Computed values

Q: What does r²SCAN with spin–orbit coupling give for holes in the valence band of GaS₂ [P1̄] (remark: The undoped crystal's own electrons and holes change the coefficient by 10 μV/K or more up to 10¹⁸ per cm³ at 900 K, and the second set's often at heavier doping and lower temperature too. Those values hang on the gap, and on giving electrons and holes the same relaxation time. r2SCAN usually makes a gap too narrow. HSE06 gives these bands a gap of 2.16 eV)?
A: The Seebeck coefficient at 900 K and a carrier concentration of 1e+18 cm⁻³ is 774 μV/K, the Seebeck coefficient at 900 K and a carrier concentration of 1e+19 cm⁻³ is 601 μV/K, the Seebeck coefficient at 900 K and a carrier concentration of 1e+20 cm⁻³ is 403 μV/K and the Seebeck coefficient at 900 K and a carrier concentration of 1e+21 cm⁻³ is 203 μV/K.

Q: What does r²SCAN+rVV10 give for I4/mcm CoSn2(101) on R-3m MgCN2(01-12) (remark: this method failed a lab check: work of separation)?
A: The interfacial work of separation is 0.36 J/m².

Q: What does DFT-r2SCAN give for AgInCr₄Se₈ [F4̄3m]?
A: The silver 4d occupation number per atom is 9.8, the VBM-referenced center of mass of the occupied Ag 4d partial DOS is -3.49 eV, the indium 5s occupation number per atom is 1.0, the VBM-referenced center of mass of the occupied In 5s partial DOS is -6.51 eV, the indium 5p occupation number per atom is 1.5 and the chromium 3d occupation number per atom is 4.7.

Task: estimate the DFT-r2SCAN result for ScAlO₃ perovskite.
Answer: ratio of bulk to shear moduli (K/G) 1.74, longitudinal sound velocity 9.70 km/s, transverse acoustic velocity 5.54 km/s, vm 6.15 km/s, Debye temperature 872 K and minimum lattice thermal conductivity κ_min 2.6 W m⁻¹ K⁻¹
When it is measured, the longitudinal speed of sound is 10.08 km/s (perovskite, isotropic aggregate) and the transverse speed of sound is 5.72 km/s (perovskite, isotropic aggregate).

Q: What does r²SCAN shifted to the HSE06 gap with spin–orbit coupling give for Cs2U3O8(TeO3)2 [P-1]?
A: The zero-frequency electronic refractive index is 1.83, the high-frequency dielectric constant ε∞ is 3.36, the index of refraction at 589 nm is 1.87, the Δn(λ → ∞) is 0.088, the birefringence at 589 nm is 0.098 and the Abbe number (νd) is 27.

Q: What does DFT-r2SCAN give for ZrNi₂Si₃ [I4/mmm]?
A: The stiffness matrix element C11 is 296 GPa, the stiffness matrix element C12 is 79.5 GPa, the stiffness matrix element C13 is 118 GPa, the stiffness matrix element C33 is 348 GPa, the stiffness matrix element C44 is 119 GPa and the stiffness matrix element C66 is 82.7 GPa.

Task: estimate the r²SCAN with HSE06 band edges result for a Sb_Sn center in Er₃CuSnS₇ [P6₃].
Answer: emission linewidth at room temperature for electron capture by the +1 charge state 0.43 eV

Q: What does DFT-r2SCAN give for sarcopside-type Mg₃(PO₄)₂ (600 K)?
A: The phononic part of the thermal conductivity is 3.9 W m⁻¹ K⁻¹, the phonon thermal conductivity of the isotopically pure crystal is 3.9 W m⁻¹ K⁻¹, the κ_lat (grain size 100 nm) is 3.3 W m⁻¹ K⁻¹, the lattice thermal diffusivity (D_lat) is 1.2 mm²/s, the CV/V is 3.27 MJ/(m³ K) and the specific-heat-weighted anharmonic phonon linewidth in percent of frequency is 3.3.